1. hexagonal lanthana, La vacancy paired with an Al atom occupying a La lattice site: DFT (r2SCAN) (remark: the host may rearrange around Al_La–v_La(0); the host may rearrange around Al_La–v_La(-1); Al_La–v_La can rearrange into a lower defect) acceptor ionization energy (0/−) 0.41 eV
2. monoclinic gallium(III) oxide, Zr atom occupying a Ga lattice site paired with a C atom occupying an O lattice site: PBE0 (remark: C_O–Zr_Ga(+5) has rearranged away from the named sites; C_O–Zr_Ga(+5) may not be converged; C_O–Zr_Ga(+4) has rearranged away from the named sites; C_O–Zr_Ga(+4) may not be converged) E(5+/4+) - E$_{VBM}$ 2.16 eV